Computed values

crystal; space group; case; measured; functional; remark; static dielectric constant
AgF4Sc; P4/mmm; -; -; r2SCAN; -; 12.7
Na2Cd(SO4)2; C2/c; -; -; r2SCAN; -; 8.5
La2O5Se2Ti2; C2/m; -; -; r2SCAN; -; 33.6
IKO6Sn; P312; -; -; HSE06; -; 6.5
Bi2CaMgRb2; P-4m2; -; -; PBEsol; doubtful; 13.2
AsKMg; P4/nmm; -; -; r2SCAN and r2SCAN+rVV10; -; 10.3
Ge2O6Zr; Pbcn; -; -; r2SCAN; -; 16.4
Al5As3P2; I-4m2; under 3 GPa pressure; -; r2SCAN+D4; -; 9.7
InCrF6; R-3; -; -; r2SCAN+U and HSE06; -; 5.4
In2AlGa2P4As; Cm; -; -; r2SCAN; -; 12.0
BaMgNbO6Y; P1; -; -; r2SCAN; -; 20.5
CdGeO3; R-3c; under 10 GPa pressure; -; PBEsol; -; 26.6
BaF8Sc2; C2; -; -; r2SCAN; -; 10.0
CdMg2S4Zn; I-4; -; -; PBEsol; -; 7.9
Li2ScGaS4; I-4; -; -; PBEsol; -; 8.0
F6Li2Si; P321; -; -; r2SCAN; -; 6.0
tetragonal scheelite LuNbO4; -; +0.5% (001) biaxial strain; unstrained LuNbO4 (C2/c): static permittivity = 17.4 (ceramic, microwave frequency (GHz)); PBEsol; -; 22.9
BaCu2S3SeSn; P1; -; -; r2SCAN and r2SCAN+rVV10; -; 10.7
c-BN; -; -1% (111) biaxial strain; unstrained BN (zincblende, F-43m): static permittivity = 7.1; PBEsol; -; 6.8
B2O23Si8Zn4; P1; -; -; r2SCAN; -; 4.5
wurtzite GaN; -; -; static permittivity = 9 (hexagonal, 298 K); r2SCAN; -; 9.9
B2Bi4O9; P21/c; -; -; r2SCAN; -; 47.7
Mg5MnS6; C2/m; -; -; r2SCAN and HSE06; -; 15.9
K2SmP2S7; C2; -; -; r2SCAN and r2SCAN+rVV10; -; 8.0